First-principles data

Au3Ga in Pm-3m by r2SCAN -> volume 17.1 A^3/atom